r2SCAN+rVV10 run on monoclinic C3H5AgOS2 [P21/c] finished: electron effective mass parallel to the layers = 1.5 m₀, m_e* (DOS) = 6.4 m₀, electron effective density of states (Nc) at 300 K = 4.1e+20 cm⁻³, energy separation to the next conduction band = 0.00 eV, m_h* = 3.0 m₀, in-plane hole mass = 2.0 m₀
r2SCAN+rVV10 run on monoclinic CuPuBr6 [C2/m] finished: electron effective mass parallel to the layers = 3.3 m₀, m_e* (DOS) = 6.2 m₀, electron effective density of states (Nc) at 300 K = 3.8e+20 cm⁻³, energy distance to the next-lowest conduction band with the same spin orientation = 0.01 eV, separation between the spin-up and spin-down conduction band minima = 1.52 eV, m_h* = 2.2 m₀
r2SCAN+rVV10 run on (H3O)UO2(HSeO3)(SeO4) [P21/c] finished: electron effective mass parallel to the layers = 40 m₀, m_e* (DOS) = 24 m₀, electron effective density of states (Nc) at 300 K = 2.9e+21 cm⁻³, energy separation to the next conduction band = 0.00 eV, m_h* = 12 m₀, in-plane hole mass = 9.4 m₀
r2SCAN+U+rVV10 run on triclinic TiBr3 (titanium tribromide) [P-1] finished: electron effective mass parallel to the layers = 3.5 m₀, m_e* (DOS) = 4.0 m₀, electron effective density of states (Nc) at 300 K = 2e+20 cm⁻³, energy distance to the next-lowest conduction band with the same spin orientation = 0.03 eV, separation between the spin-up and spin-down conduction band minima = 0.60 eV, m_h* = 9.6 m₀
r2SCAN+rVV10 run on triclinic AlHI [P-1] finished: electron effective mass parallel to the layers = 0.53 m₀, m_e* (DOS) = 0.76 m₀, electron effective density of states (Nc) at 300 K = 1.7e+19 cm⁻³, energy separation to the next conduction band = 0.35 eV, m_h* = 0.79 m₀, in-plane hole mass = 0.72 m₀